Computed values

r²SCAN predicts that MgTiPt (P-3m1) has a calculated SOC-corrected band gap of 0.00 eV.

r2SCAN+rVV10 shifted to the HSE06 gap predicts that InGaSeS2 (Cmc21) has a refractive index along the a axis at 589 nm of 2.77, a refractive index along the b axis at 589 nm of 2.70 and a nc(589 nm) of 2.79.

r2SCAN+rVV10 predicts that C₈H₁₂MnN₁₀O₂ (Cc) has a nearest-neighbour bond length d(N–H) of 1.04 angstrom, a nearest-neighbour bond length d(C–H) of 1.09 angstrom, a nearest-neighbour bond length d(C–O) of 1.24 angstrom, a N–N nearest-neighbor distance of 1.29 angstrom, a nearest-neighbour bond length d(C–N) of 1.33 angstrom and a nearest-neighbour bond length d(Mn–N) of 2.18 angstrom.

r2SCAN+rVV10 with HSE06 band edges gives a LiCl(100) [Fm-3m]/Ba₂ZrS₄(001) [I4/mmm] heterostructure a VBO (LiCl − Ba₂ZrS₄) of -2.37 eV and a CBO (LiCl − Ba₂ZrS₄) of 4.16 eV.

r2SCAN+U predicts that Ba2InWO6 (I4/mmm) has a m*_DOS (electrons) of 3.7 m0, an effective density of states in the conduction band at 300 K of 1.8e+20 per cm³, a separation between the lowest conduction band and the next one of the same spin of 0.15 eV, a hole effective mass of 5.8 m0, a density-of-states mass md* for holes of 5.8 m0 and a hole effective density of states (Nv) at 300 K of 3.5e+20 per cm³.

r²SCAN gives RbH₂AsO₄ (Fdd2) an As 4p orbital occupancy per atom of 1.2, an occupied As 4p band center relative to the valence band maximum of -4.20 eV, an O 2p orbital occupancy per atom of 5.0 and an occupied O 2p band center relative to the valence band maximum of -2.04 eV.

PBEsol predicts that TiBi₂FeO₆ (R-3) (+1.5% (0001) biaxial strain) has a calculated bandgap energy of 0.0 eV.

r²SCAN gives nickel monosilicide (NiSi) (C2/m) an imaginary part of the interband dielectric function at 3 eV of 13 and an imaginary part of the interband dielectric function at 5 eV of 12.